DFT results

1. Ba2 Pt1 Rh3 Sn4 (P-4m2, no. 115): r2SCAN states at the Fermi level 0.70 per eV per atom
2. TaNbRhIr (I-4m2): r2SCAN states at the Fermi level 0.68 per eV per atom
3. Zr2Rh3In2 (R-3m): r2SCAN states at the Fermi level 0.29 per eV per atom
4. O7 Sr3 Ta2 (I4/mmm, no. 139): r2SCAN states at the Fermi level 0.20 per eV per atom
5. Cd6 F12 Na1 (R-3, no. 148): r2SCAN states at the Fermi level 0.071 per eV per atom
6. Ca1 Co1 P1 Zn1 (P4/nmm, no. 129): r2SCAN states at the Fermi level 0.44 per eV per atom
7. Se6 Sr1 Y4 (Cmcm, no. 63): r²SCAN+rVV10 states at the Fermi level 0.30 per eV per atom
8. C2 Nb1 Ta2 (C2/c, no. 15): r2SCAN states at the Fermi level 0.33 per eV per atom
9. Sc1 Te4 (P4/mcc, no. 124): r²SCAN+rVV10 states at the Fermi level 0.36 per eV per atom
10. In3 Pt3 Sr1 (P6_3/m, no. 176): r2SCAN states at the Fermi level 0.27 per eV per atom
11. Fe1 Si2 Ta2 (C2/m, no. 12): r2SCAN states at the Fermi level 0.43 per eV per atom
12. Ca2 Ni2 Zn1 (Immm, no. 71): r2SCAN states at the Fermi level 0.51 per eV per atom